At the r2SCAN+rVV10 level, TbAgTe2 [P-421m] shows a shear modulus G of 23.3 GPa, a Young's modulus (Y) of 60.1 GPa, a Poisson ratio (ν) of 0.29, a mass density of 7.39 g/cc, a bulk modulus −V(∂P/∂V) of 47.3 GPa and an A^U of 0.78.
At the r2SCAN+rVV10 level, orthorhombic TiTa6Re5 [Cmmm, #65] shows a shear modulus G of 134 GPa and a Young's modulus (Y) of 345 GPa.
At the r2SCAN+rVV10 level, RbPSe3 [P3121] shows a shear modulus G of 7.7 GPa, a Young's modulus (Y) of 20.2 GPa, a Poisson ratio (ν) of 0.31, a mass density of 3.95 g/cc, a bulk modulus −V(∂P/∂V) of 17.4 GPa and an A^U of 2.6.
According to r2SCAN, rhombohedral Y2GeS [R-3m, #166] has a shear modulus G of 48 GPa and a Young's modulus (Y) of 118 GPa.
At the r2SCAN level, hexagonal La3AuGeS7 [P63, #173] shows a shear modulus G of 33.8 GPa, a Young's modulus (Y) of 86.5 GPa, a Poisson ratio (ν) of 0.28, a mass density of 5.39 g/cc, a bulk modulus −V(∂P/∂V) of 66.0 GPa and an A^U of 0.03.
According to r2SCAN, Bi6MgNb3O18 [P1] has a shear modulus G of 49.4 GPa, a Young's modulus (Y) of 120 GPa, a Poisson ratio (ν) of 0.22, a mass density of 7.90 g/cc, a bulk modulus −V(∂P/∂V) of 69.7 GPa and an A^U of 0.42.
At the r2SCAN level, CaPdZn2 [Cmcm] shows a shear modulus G of 20.7 GPa, a Young's modulus (Y) of 55.8 GPa, a Poisson ratio (ν) of 0.35, a mass density of 6.15 g/cc, a bulk modulus −V(∂P/∂V) of 58.4 GPa and an A^U of 0.86.
At the r2SCAN level, PN2H [P2/c] shows a shear modulus G of 64.8 GPa, a Young's modulus (Y) of 143 GPa, a Poisson ratio (ν) of 0.11, a mass density of 2.67 g/cc, a bulk modulus −V(∂P/∂V) of 59.4 GPa and an A^U of 1.0.